Simulation summary

When Ag3Pd2Mg4 (P-3m1, no. 164) is calculated with MACE-MPA-0 (machine-learned potential), the Voigt–Reuss–Hill shear modulus is 21.63 GPa, the VRH Young's modulus is 58.81 GPa, the elastic constant C11 is 117.7 GPa, the elastic constant C12 is 53.85 GPa, the elastic constant C13 is 37.20 GPa and the elastic constant C33 is 135.5 GPa.
We ran PBEsol on Pt2Ni3Co3 (Pmmm, no. 47) (1/1 superlattice) and found that its Voigt–Reuss–Hill shear modulus is 111.9 GPa, its VRH Young's modulus is 291.0 GPa, its ν_H is 0.300, its longitudinal wave velocity of the polycrystalline aggregate is 5.455 km s⁻¹, its v_t (polycrystal) is 2.914 km s⁻¹ and its Debye temperature Θ_D from the average sound velocity is 426.8 K.
We ran r2SCAN on GaAlAu2O4 (R-3m, no. 166) and found that its Voigt–Reuss–Hill shear modulus is 68.02 GPa, its VRH Young's modulus is 182.0 GPa, its elastic constant C11 is 294.6 GPa, its elastic constant C12 is 105.4 GPa and its elastic constant C13 is 108.1 GPa.
When NiCu7 (Fm-3m, no. 225) is calculated with EAM (force field), the Voigt–Reuss–Hill shear modulus is 54.38 GPa, the VRH Young's modulus is 144.0 GPa, the elastic constant C11 is 174.8 GPa, the elastic constant C12 is 117.5 GPa, the elastic constant C44 is 83.40 GPa and the ω_max(Γ) of the simulation cell is 286.7 cm^-1.
We ran PET-MAD-S 1.6 (machine-learned potential) on Hf2RhPd3 (P4mm) and found that its Voigt–Reuss–Hill shear modulus is 38.44 GPa, its VRH Young's modulus is 106.9 GPa, its elastic constant C11 is 189.9 GPa, its elastic constant C12 is 178.5 GPa, its elastic constant C13 is 126.0 GPa and its elastic constant C33 is 220.1 GPa.
We ran PBEsol on HgZn2S2Te (Imm2, no. 44) and found that its Voigt–Reuss–Hill shear modulus is 23.43 GPa, its VRH Young's modulus is 62.31 GPa, its ν_H is 0.330, its longitudinal wave velocity of the polycrystalline aggregate is 3.886 km s⁻¹, its v_t (polycrystal) is 1.958 km s⁻¹ and its Debye temperature Θ_D from the average sound velocity is 227.6 K.
When Ni3LaSi (P4mm, no. 99) is calculated with MACE-MPA-0 (machine-learned potential), the Voigt–Reuss–Hill shear modulus is 28.95 GPa, the VRH Young's modulus is 79.31 GPa, the elastic constant C11 is 153.9 GPa, the elastic constant C12 is 46.82 GPa, the elastic constant C13 is 93.32 GPa and the elastic constant C33 is 156.9 GPa.
We ran r²SCAN+D3(BJ) on 1T-ZrSe2 (P-3m1) (at 0.5 GPa) and found that its Voigt–Reuss–Hill shear modulus is 26.20 GPa, its VRH Young's modulus is 64.07 GPa, its elastic constant C11 is 121.7 GPa, its elastic constant C12 is 25.74 GPa and its elastic constant C13 is 11.38 GPa.
We ran PET-MAD-S 1.6 (machine-learned potential) on Ga2In2P3Sb (Amm2, no. 38) and found that its Voigt–Reuss–Hill shear modulus is 32.97 GPa, its VRH Young's modulus is 84.04 GPa, its ν_H is 0.275, its theoretical Vickers hardness (H_v, empirical model) is 4.978 GPa, its longitudinal wave velocity of the polycrystalline aggregate is 4.674 km s⁻¹ and its v_t (polycrystal) is 2.606 km s⁻¹.
When Zr2ZnN (Cmcm) is calculated with MACE-MPA-0 (machine-learned potential), the Voigt–Reuss–Hill shear modulus is 75.12 GPa, the VRH Young's modulus is 190.7 GPa, the ν_H is 0.270, the longitudinal wave velocity of the polycrystalline aggregate is 5.868 km s⁻¹, the v_t (polycrystal) is 3.296 km s⁻¹ and the Debye temperature Θ_D from the average sound velocity is 435.9 K.
We ran EAM (force field) on Co7Ti5 (P-3m1, no. 164) and found that its Voigt–Reuss–Hill shear modulus is 48.37 GPa, its VRH Young's modulus is 130.8 GPa, its elastic constant C11 is 234.5 GPa, its elastic constant C12 is 109.5 GPa, its elastic constant C13 is 103.7 GPa and its elastic constant C33 is 223.1 GPa.
When TaW4N5 (P-6m2, no. 187) is calculated with MACE-MPA-0 (machine-learned potential), the Voigt–Reuss–Hill shear modulus is 176.3 GPa, the VRH Young's modulus is 466.8 GPa, the elastic constant C11 is 687.6 GPa, the elastic constant C12 is 355.5 GPa, the elastic constant C13 is 270.9 GPa and the elastic constant C33 is 795.8 GPa.
When Ta3RuCd2 (P4/mmm) is calculated with PET-OMat-S (machine-learned potential), the Voigt–Reuss–Hill shear modulus is 54.34 GPa, the VRH Young's modulus is 144.5 GPa, the elastic constant C11 is 246.1 GPa, the elastic constant C12 is 95.82 GPa, the elastic constant C13 is 113.2 GPa and the elastic constant C33 is 158.2 GPa.
We ran PBEsol on BeMg3S4 (R-3m, no. 166) and found that its Voigt–Reuss–Hill shear modulus is 42.17 GPa, its VRH Young's modulus is 108.6 GPa, its elastic constant C11 is 136.2 GPa, its elastic constant C12 is 72.90 GPa and its elastic constant C13 is 43.91 GPa.
When Ta2Hf2MoP5 (P-6m2) is calculated with PET-OMat-S (machine-learned potential), the Voigt–Reuss–Hill shear modulus is 100.5 GPa, the VRH Young's modulus is 251.7 GPa, the elastic constant C11 is 242.2 GPa, the elastic constant C12 is 100.2 GPa, the elastic constant C13 is 126.9 GPa and the elastic constant C33 is 377.0 GPa.
When SnGaFe6 (P-6m2, no. 187) is calculated with SevenNet-l3i5 (machine-learned potential), the Voigt–Reuss–Hill shear modulus is 43.71 GPa, the VRH Young's modulus is 117.9 GPa, the elastic constant C11 is 189.8 GPa, the elastic constant C12 is 112.7 GPa, the elastic constant C13 is 87.79 GPa and the elastic constant C33 is 216.3 GPa.